crystal, space group, theory, unit cell volume (8 atoms) [Å³]
rock-salt germanium selenide, "Fm-3m, #225", DFT-LDA, 167.1